Calculated properties

Re₂MoTi (No. 225) | r²SCAN | unit cell volume (16 atoms): 240.8 Å³
SnCuYSe₂S (No. 9) | r²SCAN | unit cell volume: 574.7 Å³ | number of formula units Z: 4 | volume per atom: 23.95 Å³